Computed values

Compound	Symmetry	Theory	Result
1T-S2W	P-3m1	vdW-DF3-opt2	cell volume (3 atoms) 53.31 Å³
CdZn2STe2	Imm2	GGA-PBEsol	conventional cell volume (12 atoms) 320.4 Å³
rhombohedral Mn3O6Pb	R3	r²SCAN	unit cell volume (hexagonal axes) 341.1 Å³; number of atoms in the cell 30
monoclinic S2Sc5Se3SiY	Cm	PET-MAD-S 1.6 (machine-learned potential)	cell volume V (24 atoms) 484.3 Å³
CuAu-ordered GaInP2	-	GFN1-xTB (tight binding)	volume of the conventional unit cell 96.26 Å³; number of formula units Z 1
trigonal As3GaIn2	P3m1	MACE-MPA-0 (machine-learned potential)	cell volume 167.0 Å³; number of atoms in the cell 6; volume per atom 27.83 Å³
orthorhombic Ge2Si	Cmc2_1	HSE	volume of the unit cell (Z = 8) 523.4 Å³
tetragonal NbO6Pb2Ti	P4/mmm	GGA-PBE	volume of the unit cell (10 atoms) 130.9 Å³
NiAgCu2	P4/mmm	LDA	cell volume (Z = 1) 47.98 Å³
tetragonal ClCs2I	P4/mmm	GGA-PBE	cell volume V 168.2 Å³; number of formula units Z 1; volume per atom 42.04 Å³
orthorhombic In3Ni5	Cmmm	r²SCAN	unit cell volume (16 atoms) 222.5 Å³; volume per atom 13.91 Å³
trigonal N2TiW	P3m1	GGA-PBEsol	volume of the unit cell 46.56 Å³; number of atoms in the cell 4